Simulation summary

- SrZn3Sb3 (R-3, #148): r²SCAN+rVV10 unit cell volume (hexagonal axes, Z = 6) 1154 Å³
- AuBO2 (Fmmm, #69): MACE-MPA-0 (machine-learned potential) unit cell volume 465.6 Å³, number of atoms in the cell 32
- HfRhGe (P-62m, #189): GGA-PBEsol unit cell volume (9 atoms) 144.0 Å³
- Li2Mn2GaTe5 (P2_1, #4): r2SCAN meta-GGA unit cell volume (Z = 2) 612.4 Å³, volume per atom 30.62 Å³
- TaWNiAl (F-43m): rMS-RPBEl unit cell volume (16 atoms) 237.3 Å³
- Na2ZnSiO4 (Pc): MACE-MPA-0 (machine-learned potential) unit cell volume (16 atoms) 210.0 Å³
- Sn3Se4 (C2/m, #12): r2SCAN meta-GGA unit cell volume 392.2 Å³, number of formula units Z 2
- MoNbCo2Si4 (P-4m2, #115): GGA-PBEsol unit cell volume 101.7 Å³, number of formula units Z 1
- Au5In2 (Cccm, #66): r2SCAN meta-GGA unit cell volume (28 atoms) 537.5 Å³, volume per atom 19.20 Å³
- CaLaAl8 (Cmmm): GGA-PBE unit cell volume 426.8 Å³, number of atoms in the cell 20
- chalcopyrite MgSiAs2 (I-42d): HSE06 hybrid DFT unit cell volume 374.4 Å³, number of atoms in the cell 16
- Li4SrP2 (R-3m, #166): HSE06 hybrid DFT unit cell volume (hexagonal axes) 369.7 Å³, number of atoms in the cell 21